DFT results

## Mn$_{2}$SrO$_{4}$ (Pmmn, no. 59)
r2SCAN+U results
mean Bader charge (Sr): 1.64 e
mean Bader charge (Mn): 1.77 e
mean Bader charge (O): -1.29 e

## Sr3MoN4 (C2/c)
r2SCAN results
mean Bader charge (Sr): 1.50 e
mean Bader charge (Mo): 2.06 e
mean Bader charge (N): -1.64 e